Calculated properties

hexagonal Ti(0001) on tetragonal NbAs(001) by r2SCAN+rVV10 => shortest distance across 2.57 Å
Mg3NiIr2In3 (#189) by r2SCAN => electrons per atom (filled shells, In 5p) 2.6, band centre from the Fermi level (filled shells, In 5p) -3.48 eV
cobaltoblödite (Na2Co(SO4)2·4H2O) by r2SCAN+U => elastic constant (C46) -3.2 GPa
Sc2CuB6 (#55) by r2SCAN => mean Bader charge (Sc) 1.66 e, mean Bader charge (Cu) 0.26 e, mean Bader charge (B) -0.60 e